At the r2SCAN level, orthorhombic GaSi3Y3 [Imm2] shows an energy above the convex hull of 13 meV atom⁻¹, a cohesive energy per atom of 4.99 eV atom⁻¹, an electronic DOS g(E_F) of 0.36 per eV per atom, a Sommerfeld constant without mass enhancement of 5.88 mJ/(mol K²) and a volumetric mass density of 4.75 g/cm^3.